Computed values

Q: What does PET-OMAD-S (machine-learned potential) give for CaGe2Ni2 (I4/mmm)?
A: The unit cell volume (Z = 2) is 160.6 Å³.

Q: What does HSE12 give for L12 Cu3Fe (remark: not the ground state)?
A: The unit cell volume (4 atoms) is 50.21 Å³ and the volume per atom is 12.55 Å³.

Q: What does r²SCAN+rVV10 give for AlPSiS (P3m1)?
A: The unit cell volume is 85.18 Å³ and the number of atoms in the cell is 4.

Q: What does MS2 give for Ba2GaSe4 (P21/c)?
A: The unit cell volume is 1729 Å³ and the number of atoms in the cell is 56.

Q: What does r²SCAN+rVV10 give for NaV3O8 (sodium trivanadate) (P21/m)?
A: The unit cell volume is 291.6 Å³, the number of formula units Z is 2 and the volume per atom is 12.15 Å³.

Q: What does r2SCAN give for O3TbV (Pnma)?
A: The unit cell volume is 225.8 Å³, the number of atoms in the cell is 20 and the volume per atom is 11.29 Å³.

Task: estimate the HSEsol result for Cs2AgInBr6 (cesium silver indium bromide) (P-3m1).
Answer: unit cell volume 341.8 Å³ and number of formula units Z 1

Q: What does PBE give for CoGePt5 (P4/mmm)?
A: The unit cell volume (Z = 1) is 110.5 Å³ and the volume per atom is 15.79 Å³.

Q: What does PBEsol give for Cd2OS (P-4m2)?
A: The unit cell volume is 80.53 Å³, the number of formula units Z is 1 and the volume per atom is 20.13 Å³.

Task: estimate the r²SCAN+rVV10 result for F6GeHg3S2 (P-3m1).
Answer: unit cell volume (12 atoms) 213.8 Å³

Task: estimate the r2SCAN result for Ac2O9Si3 (I23).
Answer: unit cell volume (Z = 4) 666.4 Å³

Task: estimate the r2SCAN result for Ba3AsBr3 (P2/m).
Answer: unit cell volume 292.5 Å³ and number of atoms in the cell 7

Q: What does rigid-ion Morse (force field) give for ilmenite-type magnesium metastannate?
A: The unit cell volume (hexagonal axes, 30 atoms) is 343.6 Å³ and the volume per atom is 11.45 Å³.

Q: What does r²SCAN+rVV10 give for PbHfO3 (lead hafnate) (R-3c)?
A: The unit cell volume (hexagonal axes, 30 atoms) is 413.7 Å³.

Q: What does CHGNet 0.3.0 (machine-learned potential) give for hcp aluminum?
A: The unit cell volume (2 atoms) is 33.24 Å³.

Task: estimate the LDA result for C (carbon) (R-3m).
Answer: unit cell volume (hexagonal axes, 12 atoms) 106.4 Å³

Task: estimate the r2SCAN result for BaPb3V2O8 (Amm2).
Answer: unit cell volume 397.0 Å³ and number of atoms in the cell 28

Task: estimate the SevenNet-0 (machine-learned potential) result for wurtzite manganese telluride (remark: not the ground state).
Answer: unit cell volume 129.7 Å³ and number of atoms in the cell 4

Task: estimate the HSE12s result for Au3Bi2Sn (I4/mmm).
Answer: unit cell volume (12 atoms) 298.1 Å³

Task: estimate the r2SCAN result for brannerite-type MgV2O6 (C2/m).
Answer: unit cell volume (18 atoms) 202.3 Å³ and volume per atom 11.24 Å³

Q: What does MS1 give for As3PSi4Ta2V2 (I4mm)?
A: The unit cell volume (24 atoms) is 355.2 Å³.

Task: estimate the MACE-MPA-0 (machine-learned potential) result for TaPt (Amm2).
Answer: unit cell volume (12 atoms) 200.1 Å³

Q: What does r2SCAN give for La2AlSiH3 (Amm2)?
A: The unit cell volume is 226.0 Å³ and the number of formula units Z is 2.

Task: estimate the r2SCAN result for B2GaLa2N2Ni (P-4m2).
Answer: unit cell volume (8 atoms) 109.3 Å³ and volume per atom 13.66 Å³